Calculations on CsMgMnCl$_{6}$ in C2, no. 5 with r2SCAN+U+rVV10 yield a ΔH$_{f}$ of -1.8 eV per atom. With r2SCAN+U, we obtain for CrTa$_{2}$O$_{5}$N in Cmmm, no. 65 a ΔH$_{f}$ of -2.6 eV per atom. With GGA-PBEsol, we obtain for Ga$_{6}$N$_{3}$PAs$_{2}$ in P31m, no. 157 a ΔH$_{f}$ of -0.2 eV per atom. With r²SCAN, we obtain for orthorhombic perovskite scandium aluminate a ΔH$_{f}$ of -3.6 eV per atom. With MS-B86bl, we obtain for Ti$_{4}$RuRh in P4/mmm, no. 123 (remark: doubtful: the cell isn't fully relaxed) a ΔH$_{f}$ of -0.6 eV per atom. With rVV10, we obtain for HfZrS$_{3}$Se in Pm, no. 6 a ΔH$_{f}$ of -1.6 eV per atom. With r²SCAN, we obtain for CaMgPtGa$_{2}$ in Imm2, no. 44 a ΔH$_{f}$ of -0.7 eV per atom. With r2SCAN+rVV10, we obtain for Nb$_{3}$Rh$_{2}$As$_{2}$ in P$\bar{3}$, no. 147 a ΔH$_{f}$ of -0.6 eV per atom.